First-principles data

hexagonal PtTi<sub>6</sub>Te<sub>2</sub> in P-62m, No. 189 was studied in r2SCAN, where its unit cell volume equals 162.7 Å³ and its number of formula units Z equals 1. Within PET-OMAD-S (machine-learned potential), cubic AuAgY<sub>2</sub> in Fm-3m, No. 225 is found to have a volume of the unit cell of 360.6 Å³ and a number of formula units Z of 4. Fe5Sn in P4/mmm was studied in r2SCAN, where its volume of the conventional unit cell (6 atoms) equals 80.33 Å³ and its volume per atom equals 13.39 Å³. rhombohedral Nb<sub>2</sub>TaVN<sub>4</sub> in R-3m, No. 166 was studied in PBEsol, where its cell volume (hexagonal axes) equals 240.3 Å³ and its number of formula units Z equals 3. Within PBEsol, TiIr2Be in Fm-3m is found to have a unit cell volume (Z = 4) of 204.6 Å³. Hf3Ag in Pm-3m was studied in PBEsol, where its unit-cell volume (Z = 1) equals 79.78 Å³ and its volume per atom equals 19.94 Å³. GeHf2O6 in C222 was studied in MACE-MPA-0+D3(BJ) (machine-learned potential), where its unit cell volume equals 394.7 Å³ and its number of formula units Z equals 2. orthorhombic Ru<sub>7</sub>Hf<sub>2</sub>Sc<sub>2</sub>As<sub>6</sub> in Fmmm, No. 69 was studied in r2SCAN, where its conventional cell volume (68 atoms) equals 1064 Å³. Within PET-OMat-S (machine-learned potential), trigonal HgCdS<sub>2</sub> in P3m1, No. 156 is found to have a volume of the unit cell of 212.6 Å³ and a number of formula units Z of 2. triclinic Ti<sub>4</sub>GeSi<sub>7</sub> in P-1, No. 2 was studied in r2SCAN, where its cell volume V equals 345.8 Å³, its number of atoms in the cell equals 24 and its volume per atom equals 14.41 Å³. Within EAM (force field), rhombohedral AlCu<sub>6</sub> in R-3, No. 148 is found to have a unit cell volume (hexagonal axes) of 272.1 Å³ and a number of formula units Z of 3. tetragonal Sr<sub>2</sub>H<sub>2</sub>Te in I4/mmm, No. 139 was studied in HSE06, where its unit-cell volume equals 225.6 Å³ and its number of atoms in the cell equals 10. Within r2SCAN, rhombohedral Zn<sub>2</sub>Au<sub>4</sub>MgLa in R-3m, No. 166 is found to have a unit cell volume (hexagonal axes, 24 atoms) of 468.7 Å³. triclinic Hg<sub>4</sub>Ag<sub>2</sub>B<sub>2</sub>Se<sub>3</sub>S<sub>5</sub> in P1, No. 1 was studied in HSE06, where its volume of the unit cell (16 atoms) equals 352.7 Å³ and its volume per atom equals 22.04 Å³. hexagonal Zn<sub>2</sub>Pd<sub>3</sub>Sr in P6/mmm, No. 191 was studied in r2SCAN, where its unit cell volume equals 110.0 Å³, its number of atoms in the cell equals 6 and its volume per atom equals 18.34 Å³. TmFe3Si2 in P6/mmm was studied in r2SCAN, where its volume of the unit cell equals 84.06 Å³ and its number of formula units Z equals 1.